Calculated properties

r2SCAN gives La6Ag2Zn (P-3m1) a mean atomic volume of 30 A^3/atom.